We ran r2SCAN on the HfRh/amorphous HfO2 interface (remark: a learned potential made the glass; this method failed a lab check: effective work function on HfO₂) and found that its effective work function is 3.63 eV.

When n-type carriers in orthorhombic cesium perchlorate is calculated with r2SCAN with spin–orbit coupling, the peak thermoelectric power factor per relaxation time at 300 K is 3.1 ×10¹⁰ W/(m K² s), the peak thermoelectric power factor per relaxation time at 600 K is 8.4 ×10¹⁰ W/(m K² s) and the peak thermoelectric power factor per relaxation time at 900 K is 15 ×10¹⁰ W/(m K² s).

When MnIrGe [Pnma] is calculated with r2SCAN, the density of states at the Fermi level with spin-orbit coupling is 0.22 per eV per atom.

We ran r2SCAN+rVV10 on Cs2ReCl6 (cesium hexachlororhenate) [Fm-3m] (temp. 300 K) and found that its third- to second-order force ratio F3/F2 in percent at classical thermal displacements is 22, its four-phonon percentage of the total scattering rate of heat-carrying phonons is 15 and its coherence contribution to lattice thermal conductivity in percent is 9.

When Sr2NiO4 [Fd-3m] is calculated with r2SCAN+U, the dν/dP of the highest-wavenumber mode is 8.9 cm-1/GPa, the mode Grüneisen parameter γ of the highest optical phonon is 1.59, the minimum phonon Gruneisen parameter with a low-frequency cutoff of 50 cm-1 is 0.75 and the K0 is 103 GPa.

When SrMg5Zn2 [Immm] is calculated with r2SCAN, the spectral width of the hyperbolic regime is 0.00 eV and the average interband ε₂ between 800 and 2500 nm is 35.

We ran r2SCAN shifted to the HSE06 gap on AcMgON [Pca21] and found that its index of refraction along a at a wavelength of 589 nm is 2.45, its refractive index at 589 nm for light polarized along b is 2.32 and its refractive index along the c axis at 589 nm is 2.42.

We ran r2SCAN on Ca2As2O7 (calcium pyroarsenate) [C2] and found that its shear modulus μ is 38 GPa and its tensile modulus is 99 GPa.

When LiV2B6 [P6/mmm] is calculated with r2SCAN, the average interband ε₂ between 800 and 2500 nm is 38.

When AuAlTe [C2/m] is calculated with HSE06 with spin–orbit coupling, the intrinsic S at T = 300 K along the principal axis with the smallest σ is -44 μV/K, the intrinsic S at T = 600 K along the principal axis with the smallest σ is -83 μV/K and the intrinsic S at T = 900 K along the principal axis with the smallest σ is -117 μV/K.

When FrIn5S8 [C2/m] is calculated with r2SCAN, the nearest-neighbour In–S distance is 2.49 Å and the nearest-neighbour Fr–S distance is 3.57 Å.

We ran r2SCAN on HoHSe [P-6m2] and found that its NLO coefficient d_powder is 7.13 pm/V, its largest nonlinear optical coefficient d with fundamental and second harmonic polarised in the same direction is 10.3 pm/V and its Miller's ratio is 0.022 pm/V.